{"compound": "B33 ZrNi", "space_group": "#63", "method": "r2SCAN meta-GGA", "Ni–Ni nearest-neighbor distance [Å]": 2.62, "distance between the nearest zirconium and nickel atoms [Å]": 2.66}
{"compound": "Cu5Al2Si", "space_group": "#139", "method": "r2SCAN meta-GGA", "Cu–Cu nearest-neighbor distance [Å]": 2.53, "distance between the nearest copper and silicon atoms [Å]": 2.53, "distance between the nearest copper and aluminum atoms [Å]": 2.57}